Simulation summary

1. BaBiNbO6 in P-31c, no. 163, holes: r2SCAN+SOC (remark: The holes are so heavy that they may hop rather than move in bands, which the calculation assumes) highest power factor over relaxation time (300 K) 11 ×10¹⁰ W/(m K² s), highest power factor over relaxation time (600 K) 14 ×10¹⁰ W/(m K² s)
2. CuUO4 (copper uranate) in P2_1/c, no. 14, at 600 K: DFT (r2SCAN) frequency below which heat is carried in 100 nm grains (50%) 67 cm-1, frequency below which heat is carried in 100 nm grains (90%) 253 cm-1
3. Ca4LaO(BO3)3 in Cm, B vacancy: hybrid DFT (HSE06) (remark: further charges may be stable) transition level above valence band (+2/+1) 0.56 eV, transition level below conduction band (+2/+1) 5.50 eV, transition level above valence band (+1/-1) 1.97 eV, transition level below conduction band (+1/-1) 4.09 eV, transition level above valence band (-1/-3) 2.85 eV, transition level below conduction band (-1/-3) 3.21 eV
4. Sc2PtS in Cmcm: DFT (r2SCAN) wavelength (dip in reflectance) 680 nm, reflectance (dip in reflectance) 33 %
5. K3V2AsO8 in P1, no. 1: DFT (r2SCAN) shear modulus 20 GPa, Young's modulus 48 GPa
6. LaRuGe3 in I4mm, no. 107: DFT (r2SCAN) rms displacement along one axis at 298 K (La) 0.082 Å, rms displacement along one axis at 298 K (Ru) 0.067 Å, rms displacement along one axis at 298 K (Ge) 0.088 Å
7. TiPd8Al2 in C2/m, no. 12: DFT (r2SCAN) mean interband ε2 from 800 to 2500 nm 44
8. Ca2RuP4 in P21/c: DFT (r2SCAN) volume 19.3 Å³/atom